Simulation summary

We ran LDA on Cd2BiCl (space group R3m) and found that its volume of the unit cell (hexagonal axes) is 383.9 Å³ and its number of atoms in the cell is 12.

When HfNiSi2 (space group Pmm2) is calculated with PET-OMat-S (machine-learned potential), the volume of the unit cell is 239.1 Å³ and the number of atoms in the cell is 16.

When Sc4SbTeSeS (space group P2/m) is calculated with PET-MAD-S 1.6 (machine-learned potential), the unit cell volume (Z = 1) is 176.0 Å³.

When CoB (space group P63/mmc) is calculated with mBEEF, the cell volume (4 atoms) is 31.47 Å³ and the volume per atom is 7.867 Å³.

We ran r2SCAN+rVV10 on Ga2TeSe (space group P-6m2) and found that its cell volume V is 218.7 Å³ and its number of formula units Z is 2.

We ran r2SCAN+rVV10 on Hf2S (space group P63/mmc) and found that its unit cell volume is 115.1 Å³ and its number of formula units Z is 2.

We ran EAM (force field) on AuAg (space group R-3m) and found that its volume of the unit cell (hexagonal axes, 6 atoms) is 100.6 Å³ and its volume per atom is 16.76 Å³.

When Ti5Si2C3 MAX phase is calculated with PBEsol, the unit cell volume (hexagonal axes) is 362.7 Å³ and the number of formula units Z is 3.

We ran HSE06+D3 on Ag2SnTe2Se (space group Cmc21) and found that its unit cell volume (Z = 4) is 719.5 Å³.

When Y2GaAlO6 (space group P21/c) is calculated with r²SCAN, the unit cell volume is 211.6 Å³ and the number of atoms in the cell is 20.

When β-Ni2P2O7 is calculated with r2SCAN+rVV10, the conventional cell volume is 227.7 Å³ and the number of atoms in the cell is 22.

We ran HSE06 on calcite LuBO3 (space group R-3c) and found that its unit-cell volume (hexagonal axes, Z = 6) is 341.1 Å³.

When BiSb3SeTe5 (space group Imm2) is calculated with SevenNet-0 (machine-learned potential), the cell volume V (Z = 2) is 645.7 Å³.

When CGe3 (space group P-4m2) is calculated with r²SCAN, the conventional cell volume is 67.69 Å³ and the number of atoms in the cell is 4.

We ran LDA on GaBP2 (space group R3m) and found that its unit-cell volume (hexagonal axes) is 186.5 Å³ and its number of atoms in the cell is 12.

When SrCr2Mn2O8 (space group C2/m) is calculated with PBE+U, the volume of the conventional unit cell (Z = 2) is 284.2 Å³ and the volume per atom is 10.93 Å³.